crystal & space group & theory & result \\
\hline
CuAu-ordered InGaSb2 & P-4m2 & LAK & conventional cell volume 136.5 Å³; number of atoms in the cell 4 \\
orthorhombic Ti$_{5}$Sn$_{2}$Sb & Pbam, no. 55 & r2SCAN meta-GGA & conventional cell volume (Z = 2) 299.4 Å³ \\
rhombohedral RbIrF$_{6}$ & R$\bar{3}$m, no. 166 & r2SCAN meta-GGA & conventional cell volume (hexagonal axes, 24 atoms) 392.3 Å³; volume per atom 16.35 Å³ \\
orthorhombic In$_{3}$Sn$_{2}$Bi$_{2}$ & Immm, no. 71 & r²SCAN+rVV10 & conventional cell volume 397.5 Å³; number of formula units Z 2 \\
cubic Au$_{2}$S & Pn$\bar{3}$m, no. 224 & r²SCAN+rVV10 & conventional cell volume (6 atoms) 144.7 Å³ \\
Co3PtNiSi5 & P4mm & PET-OMat-S (machine-learned potential) & conventional cell volume 116.4 Å³; number of atoms in the cell 10 \\
cubic PaO$_{2}$ & Fm$\bar{3}$m, no. 225 & DFT (PBEsol) & conventional cell volume (Z = 4) 156.8 Å³ \\
cubic Nb$_{3}$Ru & Fm$\bar{3}$m, no. 225 & SCAN & conventional cell volume 263.5 Å³; number of atoms in the cell 16 \\
MgGe2Zn2O5 & R3m & DFT (PBEsol) & conventional cell volume (hexagonal axes, 30 atoms) 402.1 Å³ \\
trigonal Nb$_{2}$C & P$\bar{3}$m1, no. 164 & LAK & conventional cell volume (Z = 1) 44.13 Å³ \\
YAP (YAlO$_{3}$) & - & rVV10 & conventional cell volume (20 atoms) 211.0 Å³ \\
orthorhombic MnPC & Pmm2, no. 25 & DFT (PBE) & conventional cell volume (6 atoms) 64.26 Å³ \\
orthorhombic InAlSbAs & Pmm2, no. 25 & DFT (PBE) & conventional cell volume 118.6 Å³; number of formula units Z 1 \\
InGe3Te & P63mc & r²SCAN+rVV10 & conventional cell volume 550.4 Å³; number of atoms in the cell 20 \\
wurtzite HgS & P63mc & DFT (PBEsol) & conventional cell volume (4 atoms) 102.2 Å³ \\
Y4CoPtPd & P2/m & r2SCAN meta-GGA & conventional cell volume 318.1 Å³; number of atoms in the cell 14; volume per atom 22.72 Å³ \\
orthorhombic Mn$_{5}$In & Cmmm, no. 65 & DFT (PBEsol) & conventional cell volume (12 atoms) 147.7 Å³ \\
rhombohedral In$_{5}$As$_{4}$Sb & R3m, no. 160 & MACE-MPA-0+D3(BJ) (machine-learned potential) & conventional cell volume (hexagonal axes) 897.3 Å³; number of formula units Z 3; volume per atom 29.91 Å³ \\
Fe2CoAl & Immm & r2SCAN meta-GGA & conventional cell volume 94.88 Å³; number of atoms in the cell 8 \\
cubic In$_{2}$Ge$_{2}$O$_{7}$ & Fd$\bar{3}$m, no. 227 & r²SCANh & conventional cell volume (Z = 8) 912.6 Å³ \\
orthorhombic Pd$_{3}$Zn & Cmmm, no. 65 & TM & conventional cell volume 114.3 Å³; number of formula units Z 2; volume per atom 14.29 Å³ \\
orthorhombic CeSi & Pnma, no. 62 & BEEF-vdW & conventional cell volume 191.1 Å³; number of atoms in the cell 8 \\
orthorhombic Ta$_{10}$S$_{21}$ & Pmma, no. 51 & r²SCAN+rVV10 & conventional cell volume (Z = 2) 1220 Å³ \\
Ba3As14 & R-3m & r²SCAN+rVV10 & conventional cell volume (hexagonal axes) 1976 Å³; number of atoms in the cell 51 \\
monoclinic HfSn$_{3}$S$_{6}$Se$_{2}$ & C2/m, no. 12 & PET-OMat-S (machine-learned potential) & conventional cell volume 601.1 Å³; number of atoms in the cell 24 \\
hexagonal CdTe & P6$_{4}$22, no. 181 & HSE06 hybrid DFT & conventional cell volume 188.2 Å³; number of formula units Z 3 \\
3C-SiC & F$\bar{4}$3m, no. 216 & r2SCAN meta-GGA & conventional cell volume 82.64 Å³; number of formula units Z 4 \\
tetragonal CsNaCdSnS$_{4}$ & I$\bar{4}$, no. 82 & DFT (PBEsol) & conventional cell volume (Z = 2) 450.1 Å³; volume per atom 28.13 Å³ \\
trigonal BeZnSeTe & P3m1, no. 156 & DFT (PBEsol) & conventional cell volume (Z = 1) 89.20 Å³ \\
monoclinic FePd$_{8}$Al$_{2}$ & C2/m, no. 12 & r2SCAN meta-GGA & conventional cell volume (Z = 2) 319.0 Å³ \\
ZrMn$_{2}$ Laves phase & - & SevenNet-0 (machine-learned potential) & conventional cell volume (Z = 4) 173.5 Å³ \\
trigonal CdHgSSe & P3m1, no. 156 & PET-OMat-S (machine-learned potential) & conventional cell volume (4 atoms) 113.8 Å³ \\